Computed values

SrAl2Sb2 (R-3m) / r²SCAN+SOC (remark: The undoped crystal's own electrons and holes change the coefficient by 10 μV/K or more up to 10¹⁸ per cm³ at 300 K, up to 10¹⁹ at 600 K and up to 10¹⁹ at 900 K, and the second set's often at heavier doping and lower temperature too. Those values, of which some even have their sign reversed, hang on the gap, and on giving electrons and holes the same relaxation time. r2SCAN usually makes a gap too narrow. HSE06 gives these bands a gap of 0.29 eV) / undoped conductivity over relaxation time (300 K): 0.26 ×10¹⁸ per Ω m s / undoped conductivity over relaxation time (600 K): 1.6 ×10¹⁸ per Ω m s / undoped conductivity over relaxation time (900 K): 3.9 ×10¹⁸ per Ω m s
Ag3SO4F (P-43m), -3% uniaxial strain along [110] / DFT-HSE06 / density: 5.649 g/cm³ / mean distance to the nearest neighbour: 1.925 Å / shortest distance from O to its first shell of neighbours: 1.476 Å / longest distance from O to its first shell of neighbours: 1.481 Å / mean transverse strain: 1.414 %
tetragonal As2BaSn (No. 140) / r²SCAN+rVV10 / shear modulus: 29 GPa / Young's modulus: 72 GPa
Y3Ga2 (P4/mbm) / DFT-r2SCAN / field gradient Vzz (Ga): -3.03 ×10²¹ V/m² / field gradient's asymmetry (Ga): 0.06 / quadrupole coupling size (Ga): 12.5 MHz / highest NQR line (Ga): 6.26 MHz
monoclinic CaCrLaO6Sn (No. 7) / r²SCAN+U and HSE06 / static dielectric constant: 17.7
Hg2Zn2Se3Te (R3m) / Stillinger-Weber (force field) / elastic constant C44: 21.68 GPa / Poisson's ratio (Hill average): 0.326 / longitudinal speed of sound in a polycrystal: 3.644 km/s / transverse speed of sound in a polycrystal: 1.851 km/s / elastic Debye temperature: 206.4 K
rhombohedral Cr2H6In3KO14 (No. 166), conduction electrons / HSE06+SOC (remark: The electrons are so heavy that they may hop rather than move in bands, which the calculation assumes) / Seebeck coefficient at 600 K (doping 1e+18 per cm³): -811 μV/K / Seebeck coefficient at 600 K (doping 1e+19 per cm³): -612 μV/K / Seebeck coefficient at 600 K (doping 1e+20 per cm³): -414 μV/K / Seebeck coefficient at 600 K (doping 1e+21 per cm³): -214 μV/K
Sr3YCrO6 (R-3c) / r²SCAN+U / nearest neighbours (Cr–O): 2.03 Å / nearest neighbours (Y–O): 2.26 Å / nearest neighbours (Sr–O): 2.54 Å
LN-type O3SnZn, O interstitial (O_{i}) / DFT-HSE06 / transition level above valence band (+1/0): 1.12 eV / transition level below conduction band (+1/0): 2.03 eV / transition level above valence band (0/-2): 2.73 eV / transition level below conduction band (0/-2): 0.42 eV
monoclinic O15P5Sn2 (No. 7) / DFT-r2SCAN / nearest neighbours (P–O): 1.47 Å / nearest neighbours (Sn–O): 2.13 Å
monoclinic C4H12N6O4S2 (No. 15) / r²SCAN+rVV10 / mean Bader charge (C): 0.79 e / mean Bader charge (H): 0.59 e / mean Bader charge (O): -1.27 e / mean Bader charge (N): -0.95 e / mean Bader charge (S): 0.28 e
Ba2Hf3O8 (C2/m), Ba vacancy, in the growth that favours it most / r²SCAN with HSE06 band edges / formation energy with Fermi level at valence band top (charge +4): 0.65 eV / formation energy with Fermi level at valence band top (charge +3): 0.87 eV / formation energy with Fermi level at valence band top (charge +1): 3.12 eV / formation energy with Fermi level at valence band top (charge 0): 4.28 eV / formation energy with Fermi level at valence band top (charge -1): 4.96 eV / formation energy with Fermi level at valence band top (charge -2): 6.50 eV
rhombohedral AsSc2Te (No. 166) / r²SCAN+rVV10 / formation energy: -1.53 eV/atom
orthorhombic Ni5Ti (No. 65), -2% [001] uniaxial strain / SOGGA / volume: 10.8 Å³/atom
9R Li (No. 166) / DFT-r2SCAN / mean Bader charge (Li): 0.83 e
monoclinic C14H8MnN8 (No. 15) / DFT-HSE06 / calculated least direct gap: 3.18 eV